Ti30Ta23W15B32 glass (at.%) / r²SCAN (remark: a learned potential made the glass; this method failed its lab check) / total thermal conductivity at 100 K 1.59 W/mK / total thermal conductivity at 150 K 2.28 W/mK / total thermal conductivity at 200 K 2.95 W/mK / total thermal conductivity at 250 K 3.61 W/mK / total thermal conductivity at 400 K 5.58 W/mK / total thermal conductivity at 500 K 6.91 W/mK
Zr67W21Si12 glass (at.%) / r²SCAN (remark: a learned potential made the glass; this method failed its lab check) / total thermal conductivity at 600 K 9.72 W/mK
amorphous Ta62Nb6B26N6 (at.%) / r²SCAN (remark: a learned potential made the glass; this method failed its lab check) / total thermal conductivity at 100 K 1.64 W/mK / total thermal conductivity at 150 K 2.32 W/mK / total thermal conductivity at 200 K 2.99 W/mK / total thermal conductivity at 250 K 3.65 W/mK / total thermal conductivity at 400 K 5.65 W/mK / total thermal conductivity at 500 K 6.99 W/mK